Calculated properties

Within r²SCAN+U, VCrGa2O6 [R3, no. 146] (for T = 600 K) is found to have a frequency below which heat is carried (50%) of 87 cm-1 and a frequency below which heat is carried (90%) of 273 cm-1.

Within r²SCAN+rVV10, FrNbSe3 [P63mc] is found to have an electrons per atom (filled shells, Nb 4d) of 3.9, an electrons per atom (filled shells, Se 4p) of 4.5 and a band centre from the valence band top (filled shells, Se 4p) of -2.40 eV.

Within DFT (r2SCAN), the (103) surface of BaNi2P2 [I4/mmm] (ending in Ni over BaP2) is found to have a tensile surface stress averaged over directions of 0.2 N/m.

ZnNa2SiO4 [Pc, no. 7] was studied in DFT (r2SCAN) (remark: signs depend on the cell's orientation), where its Pockels coefficient (r11) equals -0.73 pm/V, its Pockels coefficient (r31) equals 0.55 pm/V, its Pockels coefficient (r13) equals 0.54 pm/V, its Pockels coefficient (r42) equals -0.51 pm/V, its Pockels coefficient (r51) equals 0.49 pm/V and its Pockels coefficient (r23) equals -0.46 pm/V.

Ti2CaSrO6 [Cmcm, no. 63] was studied in DFT (r2SCAN), where its bulk modulus equals 189 GPa.

Within r²SCAN+rVV10, La6As2P3Te [C2/m] is found to have a volume of 29.2 Å³ per atom.

Within DFT (r2SCAN), NiPd4Se8 [R-3m] is found to have an electrons per atom (filled shells, Ni 3d) of 8.6, a band centre from the Fermi level (filled shells, Ni 3d) of -2.04 eV, an electrons per atom (filled shells, Pd 4d) of 8.7, a band centre from the Fermi level (filled shells, Pd 4d) of -3.77 eV, an electrons per atom (filled shells, Se 4p) of 4.4 and a band centre from the Fermi level (filled shells, Se 4p) of -3.30 eV.

Within DFT (r2SCAN), Al4YCa [F-43m, no. 216] is found to have a mean Bader basin volume (Ca) of 14.0 Å³, a mean Bader basin volume (Y) of 17.9 Å³ and a mean Bader basin volume (Al) of 22.9 Å³.

ZrIr4Zn2Ge [P4/mmm] was studied in DFT (r2SCAN), where its quadrupole coupling size (Ge) equals 2.74 MHz and its highest NQR line (Ge) equals 0.457 MHz.

SrMgPd2Al [I-4m2] was studied in DFT (r2SCAN), where its width of hyperbolic range equals 0.00 eV and its mean interband ε2 from 800 to 2500 nm equals 37.

Within r²SCAN+U, TiCr2Sr3O9 [C2, no. 5] is found to have an elastic constant (C11) of 354 GPa, an elastic constant (C12) of 107 GPa, an elastic constant (C13) of 103 GPa, an elastic constant (C22) of 345 GPa, an elastic constant (C23) of 102 GPa and an elastic constant (C33) of 354 GPa.

Interstitial H in YWB4 [Pbam] (in the growth that favours it most) was studied in r²SCAN with HSE06 band edges, where its formation energy with Fermi level in mid gap equals 1.58 eV.

Within DFT (PBEsol), the neutral point defect V_{Ti} in MoTi4Si3 [Cmmm, no. 65] (32-atom host supercell) is found to have a density of states within about 0.4 eV of the Fermi level of 0.731 states/eV per atom.

C10H6N2O4Se2 [P2_1/c, no. 14] was studied in r²SCAN+rVV10 shifted to the HSE06 gap, where its theoretical onset above band gap equals 0.01 eV, its onset of direct absorption at 10 per μm equals 1.90 eV and its efficiency of an ideal solar cell 0.5 μm thick by direct absorption equals 23.4 %.

YCa2LiSe4 [P2/m, no. 10] was studied in DFT (r2SCAN), where its field gradient Vzz (Li) equals 0.021 ×10²¹ V/m², its field gradient's asymmetry (Li) equals 0.26, its quadrupole coupling size (Li) equals 0.020 MHz, its highest NQR line (Li) equals 0.010 MHz, its field gradient Vzz (Y) equals -3.94 ×10²¹ V/m² and its field gradient's asymmetry (Y) equals 0.14.

In2Cs3Br7 [I4/mmm, no. 139] was studied in r²SCAN+rVV10, where its wavelength (dip in reflectance) equals 710 nm and its reflectance (dip in reflectance) equals 2 %.